{"formula": "AlCdInO4", "sg": "R3m", "xc": "vdW-DF3-opt1", "conventional cell volume (hexagonal axes, 21 atoms) [Å³]": 257.7}